[PBEsol+SOC] tetragonal MnCo₂Mg₃ (space group P4/mmm, #123) (remark: another spin order may be lower): net magnetic moment = 6.06 μB per formula unit
[DFT (PBEsol)] tetragonal La₆InGa (space group P4/mmm, #123): net magnetic moment = 0.00 μB per formula unit
[DFT (r2SCAN)] Fe4Co2PtNi3 (space group Amm2) (remark: another spin order may be lower): net magnetic moment = 17.76 μB per formula unit
[DFT (r2SCAN)] tetragonal Mn₂AlGe (space group I4mm, #107): net magnetic moment = 0.31 μB per formula unit
[r2SCAN+rVV10] monoclinic V₃O₇ (space group Cc, #9): net magnetic moment = 1.0 μB per formula unit
[DFT (PBE)] monoclinic La₂Y₂N₂S₃ (space group C2/m, #12): net magnetic moment = 0.00 μB per formula unit
[hybrid DFT (HSE06)] orthorhombic MoSi₂O₅(AsO₄) (space group Ccc2, #37): net magnetic moment = 0.00 μB per formula unit
[DFT (PBE)] rhombohedral Fe₃Pd₇Ga₄ (space group R3, #146) (remark: another spin order may be lower): net magnetic moment = 9.9 μB per formula unit
[DFT (r2SCAN)] L12 TiZn₃: net magnetic moment = 0.00 μB per formula unit
[r2SCAN+rVV10] hexagonal Nd₃AgSiS₇ (space group P6₃, #173) (remark: 4f moments left out): net magnetic moment = 0.00 μB per formula unit
[optB86b-vdW] CsNdCuTe3 (space group Cmcm) (remark: 4f moments left out): net magnetic moment = 0.00 μB per formula unit
[DFT (r2SCAN)] hexagonal Bi₃SiO₇ (space group P6₃, #173) (remark: the magnetic order is undecided): net magnetic moment = 1.00 μB per formula unit
[r2SCAN+U] monoclinic Ag₂NiTeO₅ (space group C2/m, #12) (remark: the magnetic order is undecided): net magnetic moment = 0.00 μB per formula unit
[DFT (r2SCAN)] rhombohedral Ca₄PoSe₃ (space group R3̄m, #166): net magnetic moment = 0.00 μB per formula unit
[DFT (PBE)] CePt (space group Cmcm): net magnetic moment = 0.6 μB per formula unit
[DFT (r2SCAN)] orthorhombic CoOsBe (space group Imma, #74): net magnetic moment = 0.00 μB per formula unit